{"formula": "Hf3GeC2", "sg": "No. 194", "xc": "r²SCAN", "net moment [μB/formula unit]": 0.00}
{"formula": "SbCl5 (antimony pentachloride)", "sg": "No. 194", "xc": "rev-vdW-DF2", "net moment per formula unit [μB]": 0.00}
{"formula": "RbNa(IO3)2", "sg": "R3", "xc": "r²SCAN", "total spin moment [μB/formula unit]": 0.00}
{"formula": "CoSn2I6", "sg": "C2/m", "xc": "rVV10", "remark": "another spin order may be lower", "magnetic moment per formula unit [μB]": 3.00}
{"formula": "PbCu2GeS4", "sg": "No. 121", "xc": "HSE", "net magnetic moment [μB/formula unit]": 0.00}
{"formula": "SbAs4", "sg": "R-3m", "xc": "rev-vdW-DF2", "total magnetic moment per formula unit [μB]": 0.00}
{"formula": "Sm2Te3 (samarium(III) telluride)", "sg": "No. 62", "xc": "r²SCAN", "remark": "4f moments left out", "net moment [μB/formula unit]": 0.00}
{"formula": "K2Ba(O2)2", "sg": "No. 72", "xc": "r²SCAN", "total magnetic moment per formula unit [μB]": 0.00}
{"formula": "CsKCdSiS4", "sg": "No. 82", "xc": "r²SCAN", "net moment [μB/formula unit]": 0.00}
{"formula": "Ba2TiFeO6", "sg": "No. 225", "xc": "r²SCAN", "total spin moment [μB/formula unit]": 4.0}
{"formula": "rock-salt lithium chloride", "sg": "No. 225", "xc": "r²SCAN", "total magnetic moment [μB per formula unit]": 0.00}
{"formula": "CaBiMn2GaO8", "sg": "P21/m", "xc": "r²SCAN+rVV10", "magnetic moment [μB per formula unit]": 0.00}
{"formula": "Co7Ni", "sg": "No. 187", "xc": "r²SCAN", "total moment μ_tot [μB per formula unit]": 13.07}
{"formula": "V2FePt6", "sg": "No. 189", "xc": "TM", "remark": "not the ground state", "total magnetic moment [μB/formula unit]": 2.76}
{"formula": "InGa3Se6", "sg": "P31", "xc": "r²SCAN", "magnetic moment per formula unit [μB]": 0.00}
{"formula": "KBePO4 (potassium beryllium phosphate)", "sg": "No. 33", "xc": "r²SCAN", "total magnetic moment per formula unit [μB]": 0.00}
{"formula": "MoNiSi", "sg": "No. 216", "xc": "DFT-LDA", "magnetic moment per formula unit [μB]": 0.00}
{"formula": "NiCr2O4 (nickel chromite)", "sg": "No. 227", "xc": "r²SCAN", "total magnetic moment [μB per formula unit]": 0.00}
{"formula": "Ta2AuC", "sg": "P63/mmc", "xc": "r²SCAN", "total magnetic moment [μB/formula unit]": 0.00}
{"formula": "ScGa5As", "sg": "No. 8", "xc": "r²SCAN", "total moment μ_tot [μB per formula unit]": 0.00}
{"formula": "Gd3Pd7BC", "sg": "No. 194", "xc": "PBE+U", "remark": "another spin order may be lower", "magnetic moment per formula unit [μB]": 21.90}
{"formula": "PtAl15W8O48", "sg": "No. 5", "xc": "HSE", "remark": "the magnetic order is undecided", "magnetic moment [μB/formula unit]": 1.00}
{"formula": "Mg2ScAlTe5", "sg": "No. 156", "xc": "r²SCAN+rVV10", "net moment per formula unit [μB]": 0.00}
{"formula": "Li2MgSe2", "sg": "P-3m1", "xc": "r²SCAN+rVV10", "total magnetic moment per formula unit [μB]": 0.00}